At the PBEsol level, C1 Ru3 U1 (space group Pm-3m, No. 221) shows a bulk modulus of 274 GPa.

According to optB88-vdW, C2 Ge1 Mo1 (space group R3m, No. 160) (lattice fixed to that of MoSiC<sub>2</sub>) has a density of states within about 0.2 eV of the Fermi level of 0.348 states/eV per atom and a mean Fermi velocity of 3.462 10⁵ m/s.

According to VASP (HSE06 on PBE+U geometries), Ca in 1000 nm of Ga19In17N36, doped to 3e16 cm⁻³ has a level above the valence edge of 0.5124 eV and a log10 of the dark current of -20.6 A/cm².

According to r2SCAN, Ge2 Mo1 Ti2 (space group P4/mbm, No. 127) has a net moment of 0.0 μB/atom.

At the r2SCAN level, Ag2 Sn2 Sr1 (space group I4/mmm, No. 139) shows a density of 6.99 g/cm³, an energy above competing phases of -13 meV/atom and a states at Fermi level of 0.31 per eV per atom.

At the WC level, C1 Ca1 F1 K1 O3(11-20) (space group P-6m2, No. 187) (t<sub>film</sub> = 5.2 Å) (remark: doubtful: it includes the strain energy of another functional's geometry) shows a surface energy of 0.5 J/m2.

According to r2SCAN+rVV10, As1 Ga3 In1 P3 (space group Cm, No. 8) has an energy of formation of -0.4 eV/atom.

According to r2SCAN+rVV10, ε-NiIn has a net moment of 0.0 μB/atom.